## Mg2Ni6N in Fm-3m
r²SCAN results
shear modulus: 60.7 GPa
Young's modulus: 162 GPa
Poisson ratio: 0.34
density: 6.94 g/cm³
hydrostatic bulk modulus: 167 GPa
universal anisotropy index: 0.54

## Nb₂MoRh in #123
r²SCAN results
shear modulus: 79.4 GPa
Young's modulus: 214 GPa
Poisson ratio: 0.35
density: 9.80 g/cm³
hydrostatic bulk modulus: 230 GPa
universal anisotropy index: 0.14